{"compound": "monoclinic La₆CuSe₅ (010) surface", "space_group": "C2/m", "system": "12.7 Å slab", "method": "HSEsol", "density of states within about 0.2 eV of the Fermi level [states/eV per atom]": 0.426}
{"compound": "cubic Zr₃InB", "space_group": "Pm-3m", "method": "optPBE-vdW", "density of states within about 0.2 eV of the Fermi level [states/eV per atom]": 0.613, "shear modulus (Hill average) [GPa]": 75.35, "Young's modulus (Hill average) [GPa]": 184.9, "elastic constant C11 [GPa]": 246.5, "elastic constant C12 [GPa]": 46.37, "elastic constant C44 [GPa]": 62.24}
{"compound": "tetragonal Au₅Cu₄Ge (101) surface", "space_group": "P4/mmm", "system": "6.1 Å slab", "method": "HSE", "density of states within about 0.2 eV of the Fermi level [states/eV per atom]": 0.282}
{"compound": "Ag2PtCuAl2", "space_group": "C2", "system": "on the lattice of Ir2PtCuAl2", "method": "r2SCAN+rVV10", "density of states within about 0.2 eV of the Fermi level [states/eV per atom]": 0.239}
{"compound": "tetragonal Au₂Cu₂InSn", "space_group": "I4mm", "method": "vdW-DF2", "density of states within about 0.2 eV of the Fermi level [states/eV per atom]": 0.394}
{"compound": "tetragonal CoPd₅Si₃", "space_group": "I-4m2", "method": "GGA-PBEsol", "density of states within about 0.2 eV of the Fermi level [states/eV per atom]": 0.347, "shear modulus (Hill average) [GPa]": 58.22, "Young's modulus (Hill average) [GPa]": 158.2, "elastic constant C11 [GPa]": 268.4, "elastic constant C12 [GPa]": 159.6, "elastic constant C13 [GPa]": 131.3}
{"compound": "orthorhombic PdZn₅ (110) surface", "space_group": "Amm2", "system": "7.0 Å slab", "method": "TASK", "density of states within about 0.2 eV of the Fermi level [states/eV per atom]": 0.307}
{"compound": "tetragonal Mg₄Pd₃In", "space_group": "P4/mmm", "system": "in the Mg₄Ag₃In lattice", "method": "HSE", "density of states within about 0.2 eV of the Fermi level [states/eV per atom]": 0.302}